Formula, Space group, Theory, Result
BaSrAuGa, R3m, DFT-HSE06, volume of the conventional unit cell (hexagonal axes) 466.0 Å³; number of formula units Z 3
FeRhPt4, Amm2, DFT-r2SCAN, volume of the conventional unit cell 177.3 Å³; number of formula units Z 2; volume per atom 14.78 Å³
Mn, I-43m, DFT-r2SCAN, volume of the conventional unit cell (58 atoms) 829.4 Å³
LiP3H2, Pc, DFT-r2SCAN, volume of the conventional unit cell (12 atoms) 206.4 Å³; volume per atom 17.20 Å³
Ti3ZrSi4, Pm, DFT (LDA), volume of the conventional unit cell (8 atoms) 119.8 Å³
BaKSb, P63/mmc, HSEsol, volume of the conventional unit cell 225.5 Å³; number of atoms in the cell 6
RhSn2Cu9, Immm, AM05, volume of the conventional unit cell (Z = 2) 316.0 Å³; volume per atom 13.17 Å³
BiPtSr2, I4/mmm, r2SCAN+rVV10, volume of the conventional unit cell 467.2 Å³; number of formula units Z 4